DFT results

monoclinic Al2 Ir1 Si2 (#12) by r²SCAN => magnetic moment 0.00 μB per formula unit
hexagonal Bi2 In2 La1 (#194) by r²SCAN+rVV10 => magnetic moment 0.00 μB per formula unit
orthorhombic Cu1 K1 O2 (#63) by r²SCAN+rVV10 => magnetic moment 0.00 μB per formula unit
β′-MoO₃ by r²SCAN+U => magnetic moment 0.00 μB per formula unit
In3Pb (Pm-3m) by r²SCAN+rVV10 => magnetic moment 0.00 μB per formula unit
La2Ni2In (Pbam) by PBE => magnetic moment 0.00 μB per formula unit
hexagonal Al2 As3 Ga1 Mg1 Mn6 (#187) by LDA (remark: another spin order may be lower) => magnetic moment 10.81 μB per formula unit
rhombohedral Bi1 Br3 (#167) by r²SCAN+rVV10 => magnetic moment 0.00 μB per formula unit
triclinic Mo1 O15 Ta1 Tc1 W2 (#2) by r²SCAN => magnetic moment 0.00 μB per formula unit
monoclinic Cu2 K4 S1 Te2 (#15) by r²SCAN => magnetic moment 0.00 μB per formula unit
tetragonal Br2 Ca1 F4 Pb2 (#99) by r²SCAN+rVV10 => magnetic moment 0.00 μB per formula unit
tetragonal Cr5 Ge3 (#140) by LDA => magnetic moment 0.00 μB per formula unit
MnFe5CoGe (Pm) by HSE06 (remark: another spin order may be lower) => magnetic moment 19.64 μB per formula unit
Lu7Bi8RuO32 (P1) by B3LYP => magnetic moment 0.00 μB per formula unit
Pb3TiO5 (P21/m) by HSE06 => magnetic moment 0.00 μB per formula unit
kagome-staircase Ni₃V₂O₈ by PBEsol+U => magnetic moment 6.00 μB per formula unit
tetragonal Co1 K1 O2 (#129) by HSE06 => magnetic moment 0.00 μB per formula unit
MnS2 (Pa-3) by WC (remark: other calculations of this phase find no net moment) => magnetic moment 1.01 μB per formula unit
tetragonal Al2 O6 Sr3 (#139) by HSE06 => magnetic moment 0.00 μB per formula unit
hexagonal Ga1 Pd1 Zr1 (#194) by r²SCAN => magnetic moment 0.00 μB per formula unit
CaTi3O7 (Pnma) by HSE06 => magnetic moment 0.00 μB per formula unit
orthorhombic Pd3 V1 (#69) by PBEsol => magnetic moment 0.32 μB per formula unit
orthorhombic Ba1 Pd2 Sn1 (#62) by r²SCAN => magnetic moment 0.00 μB per formula unit
tetragonal Os1 Pt1 Sb2 Zr2 (#115) by r²SCAN+rVV10 => magnetic moment 0.00 μB per formula unit
hexagonal Cd2 Mn1 O3 (#186) by HISS (remark: not the ground state) => magnetic moment 5.00 μB per formula unit
cubic Au1 Sb1 Sr2 (#225) by vdW-DF-cx => magnetic moment 0.00 μB per formula unit
orthorhombic Hf2 N1 O2 Ta1 (#38) by r²SCAN => magnetic moment 0.00 μB per formula unit
NiAs-type ScTe (#194) by r²SCAN => magnetic moment 0.00 μB per formula unit
rhombohedral Ga7 Ti6 V13 (#166) by PBE => magnetic moment 0.00 μB per formula unit
Ag2HgSiTe3S (Cm) by r²SCAN+rVV10 => magnetic moment 0.00 μB per formula unit
rhombohedral Co10 Ge3 O16 (#166) by r²SCAN+U+rVV10 => magnetic moment 12.00 μB per formula unit
monoclinic Co4 Ga1 In1 Y4 (#5) by PBEsol (remark: another spin order may be lower) => magnetic moment 1.04 μB per formula unit